DFT results

crystal, symmetry, theory, remark, result
plutonium titanium oxide PuTiO₅, "C2/m, #12", r²SCAN, -, "electron DOS effective mass 20 m0; N_c at room temperature 2.3e+21 cm^-3; splitting between the lowest CB and the next like-spin CB 0.41 eV; m_h 5.7 m0; m*_DOS,h 12 m0; VB effective density of states at room temperature 1.1e+21 cm^-3"
BeSi4C4, R3m, r²SCAN, -, cell volume per atom 10.4 Å^3/atom
rhombohedral BiAlO₃ (112̄0) deposited on tetragonal CdZnTe₂ (100) [zincblende (110)], -, r2SCAN+rVV10, -, shortest nearest-neighbor distance across the interface 1.91 angstrom
Ti-Ta-V-Mn compound Ti₄TaV₃Mn₂, "Amm2, #38", PET-OMAD-S (machine-learned potential), without LO-TO splitting, highest-frequency Γ mode without LO–TO splitting 297 cm^-1